Simulation summary

YRu2Zn3 (P6/mmm, hexagonal)
functional: r2SCAN
E_hull: 55 meV/atom
cohesive energy: 3.76 eV per atom
total density of states (TDOS) at EF: 0.69 per eV per atom
band value of the electronic specific heat coefficient: 9.72 mJ/(mol K²)
density: 8.23 g cm⁻³

BaFe(SO4)2 (P-1, triclinic)
functional: r²SCAN+U
phonon contribution to the entropy (T = 50 K): 23 J/(mol K)
phonon contribution to the entropy (T = 100 K): 76 J/(mol K)
phonon contribution to the entropy (T = 200 K): 168 J/(mol K)
phonon contribution to the entropy (T = 298 K): 240 J/(mol K)
phonon contribution to the entropy (T = 600 K): 402 J/(mol K)
phonon contribution to the entropy (T = 1000 K): 540 J/(mol K)

Y3SnSe2 (C2/c, monoclinic)
functional: r²SCAN+rVV10
E_hull: 0.0 meV/atom
cohesive energy: 5.36 eV per atom
total density of states (TDOS) at EF: 0.27 per eV per atom
band value of the electronic specific heat coefficient: 3.84 mJ/(mol K²)
density: 5.81 g cm⁻³
formation energy with SOC: -1.710 eV per atom

Ti3VMo (C2/m, monoclinic)
functional: r2SCAN
E_hull: 56 meV/atom
cohesive energy: 4.87 eV per atom
total density of states (TDOS) at EF: 1.11 per eV per atom
band value of the electronic specific heat coefficient: 13.05 mJ/(mol K²)
density: 5.99 g cm⁻³

Sr2BiF2 (I4/mmm, tetragonal)
functional: r2SCAN
E_hull: 0.0 meV/atom
cohesive energy: 4.49 eV per atom
total density of states (TDOS) at EF: 0.14 per eV per atom
band value of the electronic specific heat coefficient: 1.65 mJ/(mol K²)
density: 5.89 g cm⁻³
formation energy with SOC: -2.964 eV per atom

Sn4S5 (I4/m, tetragonal)
functional: r²SCAN+rVV10
heat capacity Cv at 50 K: 92.7 J/(mol K)
heat capacity Cv at 100 K: 167.4 J/(mol K)
heat capacity Cv at 200 K: 207.0 J/(mol K)
heat capacity Cv at 298 K: 216.0 J/(mol K)
heat capacity Cv at 600 K: 222.3 J/(mol K)
heat capacity Cv at 1000 K: 224.1 J/(mol K)

LaY9Si8 (P21)
functional: r2SCAN
E_hull: 11 meV/atom
cohesive energy: 5.19 eV per atom
total density of states (TDOS) at EF: 0.69 per eV per atom
band value of the electronic specific heat coefficient: 29.2 mJ/(mol K²)
density: 4.51 g cm⁻³

KTe3O6F (R-3, rhombohedral)
functional: r2SCAN
heat capacity Cv at 50 K: 58 J/(mol K)
heat capacity Cv at 100 K: 119 J/(mol K)
heat capacity Cv at 200 K: 188 J/(mol K)
heat capacity Cv at 298 K: 223 J/(mol K)
heat capacity Cv at 600 K: 258 J/(mol K)
heat capacity Cv at 1000 K: 268 J/(mol K)

Sr2Mn2CP2 (C2/m, monoclinic)
functional: PBEsol+DMFT
Sommerfeld coefficient γ: 15.477 mJ/(mol K²)

Hf3TaAl2C2 (P3m1, trigonal)
functional: r2SCAN
E_hull: 38 meV/atom
cohesive energy: 6.91 eV per atom
total density of states (TDOS) at EF: 0.31 per eV per atom
band value of the electronic specific heat coefficient: 5.84 mJ/(mol K²)
density: 10.39 g cm⁻³
formation energy with SOC: -0.729 eV per atom

Cr3NiAs4 (P2/m, monoclinic)
functional: r2SCAN
E_hull: 35 meV/atom
cohesive energy: 3.67 eV per atom
total density of states (TDOS) at EF: 0.26 per eV per atom
band value of the electronic specific heat coefficient: 4.88 mJ/(mol K²)
density: 6.60 g cm⁻³

La4Co3Ni (Pmm2, orthorhombic)
functional: r2SCAN
E_hull: 100 meV/atom
cohesive energy: 4.34 eV per atom
total density of states (TDOS) at EF: 0.67 per eV per atom
band value of the electronic specific heat coefficient: 12.64 mJ/(mol K²)
density: 6.71 g cm⁻³